DFT results

* InVO4 in Pnc2: DFT-PBEsol volume of the conventional unit cell 135.9 Å³, number of atoms in the cell 12
* TiGe2O6 in C2: hybrid DFT (HSE06) volume of the conventional unit cell (18 atoms) 283.9 Å³